In₄GaP₄As [I4̄m2]; HISS+SOC; calculated band gap: 1.60 eV
InGa5Sb6 [P3m1]; PBEsol+D3; calculated band gap: 0.00 eV
La₃Ti₂TaO₁₁ [Pmc2₁]; hybrid DFT (HSE06); calculated band gap: 4.41 eV
ScN [Fm-3m]; dielectric-dependent hybrid r²SCAN; calculated band gap: 0.92 eV; vs measured: band gap = 0.9 eV